crystal & system & theory & calculated largest Eg near the Fermi energy [eV] & calculated energy separation between the highest filled and lowest empty states [eV] & net μ_spin per cell [μB] & maximum spin magnetic moment on a single atom [μB] \\
\hline
layered perovskite K2ZnF4 & O atom occupying a F lattice site (6-fold site), 1/20 substitution & HSE06 & 3.221 & 3.221 & 1 & 0.854 \\